ScOsGe (space group P-62m) by r²SCAN => electrical resistivity along the a axis at 300 K 600 μΩ-cm, ρ$_c$(300 K) 34 μΩ-cm
AlAsO$_4$ (space group Cmmm) by r²SCAN => crystal density 5.13 g/cm3, cohesive energy (E$_{coh}$) 5.14 eV per atom [expt.: AlAsO4 (alarsite, P3121): density = 3.32 g/cm³]
Cs$_2$MgGe$_3$Se$_8$ (space group P2$_1$2$_1$2$_1$) by r2SCAN0 => theoretical direct band gap 3.55 eV [expt.: band gap = 2.04 eV (orthorhombic)]
FrNiAlF$_6$ (space group Imma) by r2SCAN+U => vibrational free energy F$_{vib}$ at T = 50 K 54 meV/atom, vibrational free energy F$_{vib}$ at T = 100 K 51 meV/atom, vibrational free energy F$_{vib}$ at T = 200 K 38 meV/atom, vibrational free energy F$_{vib}$ at T = 298 K 16 meV/atom, vibrational free energy F$_{vib}$ at T = 600 K -90 meV/atom, vibrational free energy F$_{vib}$ at T = 1000 K -286 meV/atom
PbBiO$_2$F (space group P2$_1$/m), +1.5% strain along [001], no Poisson relaxation by r²SCAN => lowest zone-centre optic mode frequency (negative when imaginary) 39.93 cm⁻¹, average electronic part of the relative permittivity 4.574, long-wavelength refractive index n$_∞$ averaged over polarisation directions 2.139
Ag2InAlSe4 (space group I-4) by r2SCAN+rVV10 => 16 component of the elastic stiffness tensor in Voigt notation 0.7 GPa
NaSrPuCl$_6$ (space group P-31c) by r2SCAN+U => formation energy -2.47 eV per atom
ordered BaCaZn$_{0.5}$Cd$_{0.5}$S$_3$ (space group Amm2) by r²SCAN => crystal density 3.953 g/cm3, mean nearest-neighbour (NN) spacing 2.613 Å, lattice constant a 10.63 Å, b lattice parameter 4.147 Å, c lattice constant 13.81 Å, Zn–neighbour distance averaged over the 4 closest atoms 2.391 Å